Ni9PtCo2 in P-3m1
functional: MACE-MPA-0 (machine-learned potential)
unit cell volume: 137.0 Å³
number of atoms in the cell: 12

γ-copper monobromide
functional: DFT-HSE06
unit cell volume (Z = 4): 188.2 Å³